formula; space group; system; method; result
rhombohedral GaF3; -; temperature: 300; hybrid DFT (HSE06); "lattice thermal conductivity in its best direction at 300 K by the Boltzmann equation in HSE06 10.05 W/(m K); mean lattice thermal conductivity with one isotope of each element at 300 K by the Boltzmann equation in HSE06 8.13 W/(m K); share of the heat-carrying phonons' scattering that is by four-phonon collisions at 300 K by the Boltzmann equation in HSE06 9.4 %; free path beyond which half of the heat is carried at 300 K by the Boltzmann equation in HSE06 14.8 nm; lattice thermal conductivity along a at 300 K by the Boltzmann equation in HSE06 7.14 W/(m K); lattice thermal conductivity along b at 300 K by the Boltzmann equation in HSE06 7.14 W/(m K)"
rhombohedral Al4C3; No. 166; -; hybrid DFT (HSE06); "lattice thermal conductivity in its best direction at 300 K by the Boltzmann equation in HSE06 29.58 W/(m K); rise in the lattice thermal conductivity in HSE06 at 300 K with one isotope of each element 0.2 %"